Simulation summary

We ran DFT (r2SCAN) on WMn2Se4 (No. 1) (at 300 K) and found that its phonon thermal conductivity (κ_ph) is 2.9 W/mK, its lattice thermal conductivity without isotope scattering is 2.9 W/mK, its lattice thermal conductivity κ_L for 100 nm grains is 1.7 W/mK, its phonon thermal diffusivity D_ph is 1.6 mm²/s, its C_V is 1.78 MJ/(m³ K) and its heat-capacity-weighted anharmonic phonon linewidth as a percentage of frequency is 1.6.
When Bi3Al5O12 (Ia-3d) (at 300 K) is calculated with DFT (r2SCAN), the phonon thermal conductivity (κ_ph) is 2.4 W/mK, the lattice thermal conductivity without isotope scattering is 2.4 W/mK, the lattice thermal conductivity κ_L for 100 nm grains is 2.0 W/mK, the phonon thermal diffusivity D_ph is 0.90 mm²/s, the C_V is 2.64 MJ/(m³ K) and the heat-capacity-weighted anharmonic phonon linewidth as a percentage of frequency is 3.7.
When CsCeCuS3 (Cmcm) (at 300 K) is calculated with r²SCAN+rVV10, the lattice thermal conductivity κ_L in the a direction is 3.2 W/mK, the lattice thermal conductivity along [010] is 1.1 W/mK and the lattice thermal conductivity κ_l in the c direction is 2.6 W/mK.
When CdAlSbTe (R3m) (at 600 K) is calculated with r²SCAN+rVV10, the phonon thermal conductivity (κ_ph) is 3.4 W/mK, the lattice thermal conductivity without isotope scattering is 3.4 W/mK, the lattice thermal conductivity κ_L for 100 nm grains is 2.2 W/mK, the phonon thermal diffusivity D_ph is 2.6 mm²/s, the C_V is 1.29 MJ/(m³ K) and the heat-capacity-weighted anharmonic phonon linewidth as a percentage of frequency is 2.7.
We ran DFT (r2SCAN) on AlCrRhO6 (P42nm) (at 600 K) and found that its lattice thermal conductivity κ_L in the a direction is 7.8 W/mK, its lattice thermal conductivity along [010] is 7.8 W/mK and its lattice thermal conductivity κ_l in the c direction is 10 W/mK.
We ran DFT (r2SCAN) on Cu2CdGeSe3S (Cm) (at 300 K) and found that its phonon thermal conductivity (κ_ph) is 4.0 W/mK, its lattice thermal conductivity without isotope scattering is 4.1 W/mK, its lattice thermal conductivity κ_L for 100 nm grains is 1.7 W/mK, its phonon thermal diffusivity D_ph is 2.3 mm²/s, its C_V is 1.76 MJ/(m³ K) and its heat-capacity-weighted anharmonic phonon linewidth as a percentage of frequency is 3.6.
When CuLaSe2 (No. 14) (at 300 K) is calculated with DFT (r2SCAN), the phonon thermal conductivity (κ_ph) is 1.3 W/mK, the lattice thermal conductivity without isotope scattering is 1.3 W/mK, the lattice thermal conductivity κ_L for 100 nm grains is 0.98 W/mK, the phonon thermal diffusivity D_ph is 0.73 mm²/s, the C_V is 1.72 MJ/(m³ K) and the heat-capacity-weighted anharmonic phonon linewidth as a percentage of frequency is 5.7.
When Ba2Y3Si2O8F5 (Pba2) (at 600 K) is calculated with DFT (r2SCAN), the phonon thermal conductivity (κ_ph) is 1.1 W/mK, the lattice thermal conductivity without isotope scattering is 1.1 W/mK, the lattice thermal conductivity κ_L for 100 nm grains is 1.1 W/mK, the phonon thermal diffusivity D_ph is 0.42 mm²/s, the C_V is 2.67 MJ/(m³ K) and the heat-capacity-weighted anharmonic phonon linewidth as a percentage of frequency is 6.5.
When SrCaIn4O8 (R3m) (at 600 K) is calculated with DFT (r2SCAN), the lattice thermal conductivity κ_L in the a direction is 3.0 W/mK, the lattice thermal conductivity along [010] is 3.0 W/mK and the lattice thermal conductivity κ_l in the c direction is 2.8 W/mK.
We ran DFT (r2SCAN) on BiYO3 (No. 62) (at 300 K) and found that its lattice thermal conductivity κ_L in the a direction is 4.5 W/mK, its lattice thermal conductivity along [010] is 4.6 W/mK and its lattice thermal conductivity κ_l in the c direction is 5.2 W/mK.
When Sr2GeSe4 (No. 40) (at 300 K) is calculated with r²SCAN+rVV10, the phonon thermal conductivity (κ_ph) is 0.61 W/mK, the lattice thermal conductivity without isotope scattering is 0.62 W/mK, the lattice thermal conductivity κ_L for 100 nm grains is 0.54 W/mK, the phonon thermal diffusivity D_ph is 0.44 mm²/s, the C_V is 1.38 MJ/(m³ K) and the heat-capacity-weighted anharmonic phonon linewidth as a percentage of frequency is 3.6.
We ran DFT (r2SCAN) on CaNa2P4O12 (No. 125) (at 300 K) and found that its phonon thermal conductivity (κ_ph) is 2.6 W/mK, its lattice thermal conductivity without isotope scattering is 2.6 W/mK, its lattice thermal conductivity κ_L for 100 nm grains is 2.3 W/mK, its phonon thermal diffusivity D_ph is 1.2 mm²/s, its C_V is 2.24 MJ/(m³ K) and its heat-capacity-weighted anharmonic phonon linewidth as a percentage of frequency is 2.7.